## NaLuTi₂O₆ (Pmc2₁)
derived from HSE06, and from the study of self-trapping (r2SCAN, with the carrier's self-interaction removed), with any spin-orbit correction results
calculated band gap, with any spin-orbit shift, less the depth of the self-trapped hole's level: 2.83 eV

## Y₄Zr₃O₁₂ (P1̄)
derived from HSE06, and from the study of self-trapping (r2SCAN, with the carrier's self-interaction removed), with any spin-orbit correction results
calculated band gap, with any spin-orbit shift, less the depth of the self-trapped hole's level: 3.77 eV

## Ge₅NbOF₁₅ (P1)
derived from HSE06, and from the study of self-trapping (r2SCAN+rVV10, with the carrier's self-interaction removed), with any spin-orbit correction results
calculated band gap, with any spin-orbit shift, less the depth of the self-trapped hole's level: 1.38 eV